{"compound": "C20H22F4O6S2", "space_group": "C2", "method": "r2SCAN+rVV10", "elastic constant (C46) [GPa]": 1.3}
{"compound": "magnesium manganese fluoride MgMnF5", "space_group": "P-1", "method": "r2SCAN+U", "elastic constant (C24) [GPa]": -9.2, "elastic constant (C25) [GPa]": -2.5, "elastic constant (C26) [GPa]": 9.5, "elastic constant (C34) [GPa]": 4.4, "elastic constant (C35) [GPa]": -10.9, "elastic constant (C36) [GPa]": -1.0}